First-principles data

We ran HSE on terbium on the tin site in orthorhombic SnBeAsP (I212121) (remark: 4f levels left out) and found that its acceptor ionization energy (0/-1) is 0.03 eV and its (0/-1) thermodynamic transition level below the conduction band edge is 1.35 eV.